| Crystal | Symmetry | Method | Remark | Result |
|---|---|---|---|---|
| orthorhombic ScSi (010)/cubic Cu₃NbS₄ (110) interface | - | r2SCAN+rVV10 | this method failed a lab check: work of separation | interface separation energy 1.30 J m⁻² |
| double perovskite WMgBa₂O₆ | Fm3̄m, #225 | r²SCAN | - | ΔEf -3.01 eV/atom |